Simulation summary

Formula	Symmetry	Theory	Result
PbCuRhTi	F-43m	BEEF-vdW	volume of the conventional unit cell 269.0 Å³; number of atoms in the cell 16
AlSc2N3	C2/m	LDA	unit-cell volume 242.8 Å³; number of atoms in the cell 24
AlInB2N4	Pm	LDA	volume of the conventional unit cell 70.16 Å³; number of formula units Z 1
Ni2PtAl5	I4/mmm	optPBE-vdW	volume of the unit cell (16 atoms) 219.6 Å³
Cu3Au-type Au3Li	-	r2SCAN	volume of the unit cell (Z = 1) 65.16 Å³; volume per atom 16.29 Å³
La3Sb2Te	P-3m1	TM	unit cell volume 203.0 Å³; number of formula units Z 1; volume per atom 33.84 Å³
Ti5O6	Cc	r2SCAN+U	unit cell volume (Z = 4) 469.0 Å³
AlBi3Te6	R3m	GFN1-xTB (tight binding)	volume of the unit cell (hexagonal axes) 850.0 Å³; number of formula units Z 3
CmBN2	R-3c	r2SCAN	volume of the unit cell (hexagonal axes) 858.2 Å³; number of atoms in the cell 72
Na2CsAs	Fm-3m	SCAN+rVV10	unit cell volume 446.0 Å³; number of atoms in the cell 16
PbAl2HgBr4	C2/m	r2SCAN	conventional cell volume 540.9 Å³; number of formula units Z 2; volume per atom 33.81 Å³
TiSiO4	Cmmm	PET-OMat-S (machine-learned potential)	volume of the unit cell (12 atoms) 112.3 Å³
BiAlSc2O6	R3	SCAN	unit cell volume (hexagonal axes) 346.1 Å³; number of atoms in the cell 30
CdAu	P-6m2	PBE	cell volume 39.35 Å³; number of formula units Z 1
Tl2GeF6	R3	r2SCAN	unit cell volume (hexagonal axes) 526.2 Å³; number of formula units Z 3
Sn2PN3	P2_1	PBEsol	cell volume (Z = 2) 163.3 Å³
wurtzite ZnO	-	rigid-ion Morse (force field)	cell volume V (4 atoms) 46.52 Å³
KBaFe4As4	C2/m	PBEsol	conventional cell volume 379.9 Å³; number of formula units Z 2
Mg2Zn3SSe4	R3m	LDA+U	unit-cell volume (hexagonal axes) 663.7 Å³; number of atoms in the cell 30
KBaSb	P63/mmc	r2SCAN+rVV10	conventional cell volume 229.5 Å³; number of atoms in the cell 6
Na4CuI5	Immm	HSE06	unit cell volume (Z = 2) 635.7 Å³; volume per atom 31.79 Å³
CdSr	Pm-3m	PBE+D3	conventional cell volume 66.38 Å³; number of formula units Z 1; volume per atom 33.19 Å³
Bi2Te3	C2/m	LDA	unit-cell volume 329.4 Å³; number of formula units Z 2
In3LuO6	Cm	PBEsol	unit cell volume 267.1 Å³; number of atoms in the cell 20; volume per atom 13.35 Å³
Ge5Si3	Cm	Tersoff (force field)	unit-cell volume 345.7 Å³; number of formula units Z 2
BiHgBaNa	F-43m	PET-MAD-S 1.6 (machine-learned potential)	volume of the unit cell (Z = 4) 543.5 Å³; volume per atom 33.97 Å³
GaAl3Mg2Ge2N8	Cm	PET-OMAD-S (machine-learned potential)	volume of the conventional unit cell 362.0 Å³; number of formula units Z 2
WNbO4	I-4m2	PBE	volume of the conventional unit cell (Z = 2) 137.1 Å³
ZrAg2Cs2Te4	C222	r2SCAN+rVV10	volume of the conventional unit cell (Z = 2) 651.6 Å³; volume per atom 36.20 Å³
Zr2HfS3Se3	Cm	r2SCAN+D3(BJ)	volume of the unit cell 432.9 Å³; number of formula units Z 2
CdZnO2	I-42d	LDA	conventional cell volume (16 atoms) 213.6 Å³; volume per atom 13.35 Å³
TaCaO3	I4/mcm	SevenNet-l3i5 (machine-learned potential)	cell volume V 252.0 Å³; number of formula units Z 4